La$_{6}$Ti$_{3}$S$_{14}$ (lanthanum titanium sulfide) [P3], (10$\bar{1}$0)-oriented surface, terminated by S over S, La, TiS and LaS, from the bulk band edges by DFT-HSE06 -> surface ionization energy 4.73 eV